## cubic TaO (tantalum(II) oxide) [Pm-3m, #221]
LDA results
remark: without LO-TO splitting
highest Γ-point phonon frequency: 549 cm⁻¹